| Crystal | Space group | Case | Method | Average volume per atom [Å^3/atom] |
|---|---|---|---|---|
| RbLiTl2BrCl3 | No. 6 | - | PET-OMAD-S (machine-learned potential) | 31 |
| VNiRh4Ga2 | No. 123 | - | DFT-PBEsol | 13 |
| CaLaAuGa | F-43m | - | DFT-r2SCAN | 26 |
| ScNpO4(OH)2 | P-1 | - | DFT-r2SCAN | 11 |
| Y2Ru5B4 | No. 69 | - | DFT-r2SCAN | 14 |
| V2MoCo9 | No. 160 | - | DFT-r2SCAN | 11 |
| Ni2Cu2Al3 | I4mm | -1.2% biaxial strain in the (001) plane | DFT-r2SCAN | 12 |
| C9H14BrCl3 | P-1 | - | r2SCAN+rVV10 | 10 |